- Fe3Nb2Ru [P63/mmc]: r²SCAN interband part of Im ε(ω) at a photon energy of 3 eV 23, interband part of Im ε(ω) at a photon energy of 5 eV 9.9
- Al2NiRh [P4/mmm]: r²SCAN heat of formation -0.9 eV per atom
- Ba6Cd2Zn [Fmmm]: r2SCAN, with independent particles extinction coefficient k of the film at 248 nm 1.48, film refractive index at 248 nm 0.81
- BiS [Cm]: r2SCAN+rVV10 Bi 6s electron count per atom (filled states) 1.9, bismuth 6s band centre (filled states only, Fermi level at zero) -10.85 eV, Bi 6p electron count per atom (filled states) 2.5, S 3p electron count per atom (filled states) 4.7, sulfur 3p band centre (filled states only, Fermi level at zero) -3.24 eV
- ordered ScTe0.2Se0.8 [Immm]: r²SCAN 450 nm reflectance 10 %, 550 nm reflectance 34 %, 633 nm reflectance 57 %, 650 nm reflectance 60 %
- AgCo4Ni3 [Cm]: GGA-PBEsol heat of formation 0.1 eV per atom
- silicon triboride (110) covered by Co2FeAl(110): r2SCAN+rVV10 shortest nearest-neighbour distance across the interface 1.99 Å, interfacial dipole shift 0.64 eV
- Ga2La3Ni2 [Pbcm]: r²SCAN mean energy for a set of vacant lattice sites 1.05 eV
- RbAgCo2Cl6 [C2/c]: r2SCAN+U+rVV10 largest sphere-integrated spin magnetisation 2.56 μ_B, energy change from the most favourable altermagnetic order to the most favourable competing order -0.2 meV per magnetic atom
- Al3In3S8Si [P222], non-spin-polarized: r2SCAN+rVV10 crystal density 3.36 g/cm3, cohesive energy 4.17 eV per atom
- I2Mg [R-3m]: r2SCAN+rVV10 convex hull distance ΔE_hull 0.0 meV/atom, cohesive energy 2.80 eV per atom, crystal density 4.48 g/cm3, ΔHf (incl. SOC) -1.204 eV per atom; vs measured: I2Mg (P-3m1): cohesive energy = 2.52 eV per atom (heats of formation), density = 4.43 g/cm³ (298 K), formation enthalpy = -86 kcal/mol, or -1.24 eV/atom (298 K)
- monolayer ZrS2 on Cu(100): r2SCAN+rVV10 with HSE06 band edges (remark: this method failed a lab check: a barrier's change between two contacts, against spectra) electron injection barrier 0.355 eV, hole injection barrier 1.631 eV
- Pd3Pt4Ti [I4/mmm]: r²SCAN unscreened plasma energy of the conduction electrons 4.19 eV, lowest of the three principal unscreened plasma energies 2.73 eV, plasmonic quality factor −ε1/ε2 at 633 nm 0.48, total solar absorptance of an opaque surface 29 %, T_lum (film thickness 10 nm) 15 %, width of the energy range where the principal components of Re ε differ in sign 0.00 eV
- AgBa5Pt2 [I4/mcm]: r²SCAN heat of formation -0.6 eV per atom
- alpha-As2BaZn2: r²SCAN electron effective mass me* along the b direction 0.16 m₀, a-axis electron effective mass 0.76 m₀, electron effective mass along the c axis 0.98 m₀
- NSbSr3 [P63/mmc], electrons as charge carriers: r2SCAN + SOC thermopower at 300 K for a doping level of 1e+18 cm⁻³ -496 μV/K, thermopower at 300 K for a doping level of 1e+19 cm⁻³ -300 μV/K, thermopower at 300 K for a doping level of 1e+20 cm⁻³ -131 μV/K, thermopower at 300 K for a doping level of 1e+21 cm⁻³ -31 μV/K
- NiSe3Si [C2/m]: r2SCAN+rVV10 electron effective mass me* along the b direction 0.40 m₀, electron m* at 9° relative to the a–b plane normal 0.48 m₀, me* at 9° from a 2.0 m₀
- Al2Cs2O10Si3 [Fdd2], hole transport: r2SCAN + SOC thermopower at 600 K for a doping level of 1e+18 cm⁻³ 750 μV/K, thermopower at 600 K for a doping level of 1e+19 cm⁻³ 551 μV/K, thermopower at 600 K for a doping level of 1e+20 cm⁻³ 353 μV/K, thermopower at 600 K for a doping level of 1e+21 cm⁻³ 156 μV/K
- NiPd3AuCdAl3 [Amm2]: r²SCAN magnetic moment per atom 0.0 μ_B/atom
- AgCl4Li3 [R3m]: TM computed min. direct gap 2.762 eV
- La2MgAlSe5 [Cmc21]: r2SCAN+rVV10 La 5d electron count per atom (filled states) 1.9, La 4f electron count per atom (filled states) 0.2, lanthanum 4f band centre (filled states only, Fermi level at zero) -3.18 eV, Al 3p electron count per atom (filled states) 1.7, Se 4p electron count per atom (filled states) 4.7, selenium 4p band centre (filled states only, Fermi level at zero) -4.74 eV
- (110)-oriented Cl6Cs2MnTl surface [Fm-3m], film thickness 7.5 Å: GGA-PBEsol specific surface energy 0.2 J/m2
- La2NiPt3Ge4 [P-4m2]: r²SCAN small-sphere absorption in water over the 400–700 nm range 21 μm²/μm³, small-sphere absorption in water over the 700–1350 nm range 6.8 μm²/μm³
- SrS2 [I4/mcm], Br on S's site: r2SCAN with HSE06 band edges trap level Et − Ev (1+/0) 0.64 eV, trap depth Ec − Et (1+/0) 1.71 eV, trap level Et − Ev (0/1−) 1.00 eV, trap depth Ec − Et (0/1−) 1.35 eV
- amorphous Ga89Sn11 oxide: r2SCAN+rVV10 (remark: a learned potential made the glass) isochoric specific heat capacity from harmonic phonons at 100 K 0.192 J g⁻¹ K⁻¹, isochoric specific heat capacity from harmonic phonons at 150 K 0.291 J g⁻¹ K⁻¹, isochoric specific heat capacity from harmonic phonons at 200 K 0.368 J g⁻¹ K⁻¹, isochoric specific heat capacity from harmonic phonons at 250 K 0.427 J g⁻¹ K⁻¹, isochoric specific heat capacity from harmonic phonons at 300 K 0.472 J g⁻¹ K⁻¹, isochoric specific heat capacity from harmonic phonons at 400 K 0.530 J g⁻¹ K⁻¹
- CuS7SnTb3 [P63], F replacing S, 6c (0.12, 0.26, 0.58): r2SCAN with HSE06 band edges number of unpaired electrons in the +1 charge state 0.00, number of unpaired electrons in the 0 charge state 1, number of unpaired electrons in the -1 charge state 0.00
- CsO4Pd2Rb [Amm2]: r²SCAN D(EF) 0.15 per eV per atom
- LiTiPdAl [F-43m]: HSE computed min. direct gap 1.617 eV
- AsC2InNb4 [P-6m2]: r²SCAN N_4d(EF) of Nb in states/(eV·Nb atom) 0.68, N_5s(EF) of In in states/(eV·In atom) 0.029, N_5p(EF) of In in states/(eV·In atom) 0.20, N_2p(EF) of C in states/(eV·C atom) 0.085, N_4s(EF) of As in states/(eV·As atom) 0.030, N_4p(EF) of As in states/(eV·As atom) 0.12
- LaAl2Sb [P4/mmm]: HSE12s D(E) averaged from about 0.2 eV below to about 0.2 eV above EF 0.350 states/eV per atom
- LiRh2Ge [Fm-3m]: r²SCAN small-sphere absorption in water over the 400–700 nm range 18 μm²/μm³, small-sphere absorption in water over the 700–1350 nm range 8.0 μm²/μm³
- Ba4OP2 [I4mm]: HSE optical permittivity ε_opt 6.88, refr. index 2.62, birefringence 0.030, optical reflectivity at photon energies below Eg 0.201, αe 34.6 Å³ per formula unit